Computed values

## Y2Co2RhSn [C2/m]
PET-OMat-S (machine-learned potential) results
cell volume V: 215.4 Å³
number of atoms in the cell: 12
volume per atom: 17.95 Å³

## Li₃CoMnO₅ [C2/m, no. 12]
r2SCAN+U results
cell volume V: 324.4 Å³
number of formula units Z: 4
volume per atom: 8.110 Å³

## LaPd4As3 [P4/mmm]
r2SCAN results
cell volume V: 148.6 Å³
number of atoms in the cell: 8

## LaAgO₂ [R3̄m, no. 166]
r2SCAN results
cell volume V (hexagonal axes): 233.3 Å³
number of formula units Z: 3
volume per atom: 19.44 Å³

## P₄O₃S₆ [P2₁/m, no. 11]
r2SCAN+D4 results
cell volume V (26 atoms): 553.3 Å³

## Zr₈CoNi₃ [P422, no. 89]
PET-OMat-S (machine-learned potential) results
cell volume V (12 atoms): 221.2 Å³
volume per atom: 18.44 Å³

## Be₃MgSeTe₃ [R3m, no. 160]
PBEsol results
cell volume V (hexagonal axes): 555.2 Å³
number of atoms in the cell: 24

## La₂HgO₂Te₂ [P4₂/nmc, no. 137]
HSE06 results
cell volume V (14 atoms): 350.8 Å³

## K2GeSiB6 [R3m]
r2SCAN results
cell volume V (hexagonal axes): 394.8 Å³
number of formula units Z: 3

## BaPd₇ClF₁₅ [Pm, no. 6]
r2SCAN0 results
cell volume V: 359.0 Å³
number of atoms in the cell: 24
volume per atom: 14.96 Å³

## rock-salt LaS
PBEsol+D3(BJ) results
cell volume V: 189.6 Å³
number of formula units Z: 4

## DyZrN2 [R-3m]
r2SCAN results
cell volume V (hexagonal axes): 157.3 Å³
number of atoms in the cell: 12